DFT results

Calculations on VCu7 in Fm-3m with GGA-PBEsol yield a volume of the conventional unit cell of 377.5 Å³, a number of atoms in the cell of 32 and a volume per atom of 11.80 Å³. With r2SCAN+rVV10, we obtain for Sc3HfN4 in Cmmm a volume of the conventional unit cell of 181.3 Å³, a number of formula units Z of 2 and a volume per atom of 11.33 Å³. With GGA-PBE, we obtain for CdMnTe2 in Cmmm a volume of the conventional unit cell of 211.2 Å³ and a number of formula units Z of 2. Calculations on CoHfTe2 in Cmce with r2SCAN+rVV10 yield a volume of the conventional unit cell of 769.9 Å³, a number of atoms in the cell of 32 and a volume per atom of 24.06 Å³. With r2SCAN+rVV10, we obtain for MgCd3Se4 in P-43m a volume of the conventional unit cell of 222.2 Å³ and a number of formula units Z of 1. Calculations on Cu2AlB2 in Cmmm with SevenNet-l3i5 (machine-learned potential) yield a volume of the conventional unit cell of 104.1 Å³ and a number of formula units Z of 2. With r²SCAN, we obtain for Hf4BSe5 in C2/m a volume of the conventional unit cell (Z = 2) of 428.8 Å³. With SevenNet-0 (machine-learned potential), we obtain for MgInAlSe4 in I-4 a volume of the conventional unit cell (14 atoms) of 394.3 Å³. With GGA-PBE, we obtain for GeNiSi in F-43m a volume of the conventional unit cell (12 atoms) of 177.5 Å³. With r2SCAN+rVV10, we obtain for C2H10AlB5N2O10 in Pc a volume of the conventional unit cell of 544.8 Å³, a number of atoms in the cell of 60 and a volume per atom of 9.080 Å³. With PET-OMAD-S (machine-learned potential), we obtain for MgGa2SiN4 in I-42m a volume of the conventional unit cell of 176.0 Å³ and a number of atoms in the cell of 16. Calculations on Mg3ZnO4 in Cmmm with DFT-LDA yield a volume of the conventional unit cell of 149.0 Å³ and a number of atoms in the cell of 16. Calculations on MgSnPSb in I212121 with PET-OMAD-S (machine-learned potential) yield a volume of the conventional unit cell (Z = 4) of 463.8 Å³. With r²SCAN, we obtain for Be2ZnAs2 in P-3m1 a volume of the conventional unit cell of 76.30 Å³ and a number of atoms in the cell of 5. Calculations on Ni3Al in Fm-3m with PET-OMat-S (machine-learned potential) yield a volume of the conventional unit cell of 180.8 Å³ and a number of atoms in the cell of 16. With r²SCAN, we obtain for YbFe3NiSb12 in R-3 a volume of the conventional unit cell (hexagonal axes) of 1139 Å³ and a number of formula units Z of 3. Calculations on TiFe4P2 in P42/mnm with r²SCAN yield a volume of the conventional unit cell (Z = 2) of 171.8 Å³. With r2SCAN+rVV10, we obtain for K2TlYCl6 in P21/c a volume of the conventional unit cell of 606.4 Å³, a number of formula units Z of 2 and a volume per atom of 30.32 Å³. With PBE+U, we obtain for TlPbCr2F9 in C2/c a volume of the conventional unit cell (Z = 4) of 786.8 Å³. Calculations on Zn2AsBr in R3m with optB88-vdW yield a volume of the conventional unit cell (hexagonal axes) of 314.7 Å³ and a number of atoms in the cell of 12. Calculations on Pt3Pd3Ag3CdIn2 in Cmm2 with HSEsol yield a volume of the conventional unit cell of 388.0 Å³ and a number of atoms in the cell of 24. With GGA-PBEsol, we obtain for Pb8SeSTe6 in P-1 a volume of the conventional unit cell of 504.1 Å³ and a number of formula units Z of 1. With GGA-PBE, we obtain for half-Heusler NbRuSb in F-43m a volume of the conventional unit cell (12 atoms) of 237.1 Å³. With DFT-LDA, we obtain for sodium niobium oxide in Pm-3m a volume of the conventional unit cell (5 atoms) of 59.16 Å³ and a volume per atom of 11.83 Å³.